DFT results

## cubic CuPdIrTi (F-43m)
DFT (r2SCAN) results
formation enthalpy: -0.53 eV/atom

## orthorhombic SnAlLiS4 (Imma)
rev-vdW-DF2 results
formation enthalpy: -0.97 eV/atom

## Fr2KV3F12 (R-3)
r2SCAN+U results
formation enthalpy: -3.21 eV/atom

## triclinic Hg2PbZn3S6 (P1)
DFT (r2SCAN) results
formation enthalpy: -0.62 eV/atom